First-principles data

Ac2CuSbS5 (Cmc21) by r2SCAN => mean Bader charge (Cu) 0.48 e, mean Bader charge (Ac) 2.07 e, mean Bader charge (Sb) 1.25 e, mean Bader charge (S) -1.17 e